Simulation summary

Crystal	Symmetry	Case	Functional	Mean lateral strain ε_lat [%]
Zn4SSe3	No. 121	uniaxial strain ε = +2% along [001]	r2SCAN	-0.725
BaPdO3	No. 186	uniaxial strain ε = -1.2% along [11-20]	r2SCAN	0.257
zircon LuVO4	-	uniaxial strain ε = +1% along [110]	r2SCAN	-0.395
Ag2MoBr6	No. 148	uniaxial strain ε = -0.5% along [11-20]	r²SCAN+rVV10	0.191